Simulation summary

MgY3C in Pm-3m, +1% uniaxial strain along [110] by DFT (r2SCAN) => lowest q = 0 optical phonon frequency ν$_{opt}$ (minus sign if imaginary) 106.0 cm^-1
NaFe$_2$Mo$_3$O$_{12}$ in P-1 by r2SCAN+U => elastic tensor component C$_{11}$ 98.4 GPa, elastic tensor component C$_{12}$ 21.9 GPa, elastic tensor component C$_{13}$ 17.0 GPa, elastic tensor component C$_{22}$ 123 GPa, elastic tensor component C$_{23}$ 38.8 GPa, elastic tensor component C$_{33}$ 91.7 GPa
C$_{12}$H$_{14}$N$_4$O$_3$ in P-1 by r2SCAN+rVV10 => m$_h$ at 8° to [001] 10 m_e, hole mass 14° off the a-axis 19 m_e
RaNb$_2$F$_{11}$ in Ibam by DFT (r2SCAN) => density of states at the Fermi energy including spin-orbit interaction 0.09 per eV per atom
beta-ZnC$_2$O$_4$, free holes by r2SCAN + spin-orbit coupling => Seebeck coefficient S at T = 600 K and doping concentration 1e+18 cm⁻³ 769 μV/K, Seebeck coefficient S at T = 600 K and doping concentration 1e+19 cm⁻³ 571 μV/K, Seebeck coefficient S at T = 600 K and doping concentration 1e+20 cm⁻³ 372 μV/K, Seebeck coefficient S at T = 600 K and doping concentration 1e+21 cm⁻³ 176 μV/K
RbMgH$_2$F in P4/mmm, +1.5% uniaxial strain along [110] by DFT (PBEsol) => lowest q = 0 optical phonon frequency ν$_{opt}$ (minus sign if imaginary) 148.6 cm^-1, average high-frequency dielectric constant 3.118, polarization-averaged long-wavelength refractive index 1.766
A15 V$_3$Au, at 600 K by DFT (r2SCAN) => median phonon MFP for thermal transport 26 nm, v$_{median}$ of heat-carrying phonons 2.1 km/s, median τ$_{ph}$ (heat carriers) 12 ps
MgZr$_2$Rh$_3$ in P4/mmm by DFT (r2SCAN) => absorption cross section per unit volume of a small sphere in water from 400 to 700 nm 15 μm²/μm³, absorption cross section per unit volume of a small sphere in water from 700 to 1350 nm 6.3 μm²/μm³
LaCdGa$_2$Al in I-4m2 by BEEF-vdW => ΔE$_f$ -0.42 eV atom⁻¹
Pb$_3$Sn$_2$SSe$_4$ in I4/mmm, neutral Se-on-Pb antisite (Se$_\text{Pb}$) (next to 6 Se), 30-atom cell, from the pure elements by DFT-LDA => ΔE$_f$ 1.94 eV
La$_5$GaSe$_8$ in I-4, electrons in the conduction band by HSE06 + spin-orbit coupling => maximum power factor per unit relaxation time (PF/τ) for Seebeck magnitudes ≥ 100 μV/K at 300 K 2.8 ×10¹⁰ W/(m K² s)
Sr$_2$AuGe$_2$ in C2/m by DFT (r2SCAN) => elastic tensor component C$_{11}$ 76.4 GPa, elastic tensor component C$_{12}$ 34.8 GPa, elastic tensor component C$_{13}$ 22.1 GPa, elastic tensor component C$_{22}$ 100 GPa, elastic tensor component C$_{23}$ 39.3 GPa, elastic tensor component C$_{33}$ 83.6 GPa
BaFe$_2$O$_3$(OH)$_2$·9H$_2$O in P-1 by r2SCAN+rVV10 => magnetic moment 0.00 μB per atom
Zn2SiSe4 in I-42m by DFT (r2SCAN) => G-modulus 25 GPa, tensile modulus 62 GPa
Bi$_3$AsS$_6$ in P2$_1$/m by r2SCAN+rVV10 => in-plane electron mass 0.25 m_e, DOS effective mass m$_d$* of the conduction band 0.51 m_e, effective density of states for electrons at T = 300 K 9.2e+18 cm⁻³, energy offset of the second conduction band from the first 0.57 eV, hole effective mass m$_h$* 1.6 m_e, m$_h$* (∥ layers) 1.4 m_e
La$_2$PdPtGe$_4$ in Amm2 by DFT (r2SCAN) => ε$_2$^inter(3 eV) 12, ε$_2$^inter(5 eV) 8.4
SrAg$_2$SiS$_4$ in I222, vacant Sr site (Va$_\text{Sr}$) by hybrid DFT (HSE06) => charge-state transition level (-/0) referenced to the VBM 0.04 eV, charge-state transition level (-/0) under the CBM 1.67 eV, charge-state transition level (2-/-) referenced to the VBM 0.16 eV, charge-state transition level (2-/-) under the CBM 1.55 eV
NaMnNpBr6 in P-31c by r2SCAN+U+rVV10 => DOS effective mass m$_d$* of the conduction band 23 m_e, effective density of states for electrons at T = 300 K 2.8e+21 cm⁻³, energy difference from the first conduction band to the next with the same spin 0.00 eV, hole effective mass m$_h$* 46 m_e, valence band DOS mass 14 m_e, effective DOS N$_v$ (T = 300 K) 1.3e+21 cm⁻³
MnIrGe in P-62m by DFT (r2SCAN) => elastic tensor component C$_{11}$ 301 GPa, elastic tensor component C$_{12}$ 154 GPa, elastic tensor component C$_{13}$ 118 GPa, elastic tensor component C$_{33}$ 237 GPa, elastic tensor component C$_{44}$ 70.3 GPa
BaCu(CO3)F2 in P63/m by DFT (r2SCAN) => conduction-band effective mass 22.00 m_e
Be2TeS in I-42d, V on Be's site, in the growth that favours it most by r2SCAN with HSE06 band edges (remark: further charges may be stable) => energy of defect formation with the Fermi level at the gap centre 1.30 eV
ScAg$_5$ in P-62m by DFT (r2SCAN) => ΔE$_f$ -0.10 eV atom⁻¹
BiScS$_3$ in R3c by r2SCAN+rVV10 => mass density 4.91 g cm⁻³, formation energy ΔE$_{cp}$ relative to the most competing phases 40 meV per atom, atomization energy per atom 4.47 eV atom⁻¹
Zr2Ni2Ga in P4/mbm by DFT (r2SCAN) => elastic tensor component C$_{11}$ 213 GPa, elastic tensor component C$_{12}$ 112 GPa, elastic tensor component C$_{13}$ 116 GPa, elastic tensor component C$_{33}$ 212 GPa, elastic tensor component C$_{44}$ 64.7 GPa, elastic tensor component C$_{66}$ 69.1 GPa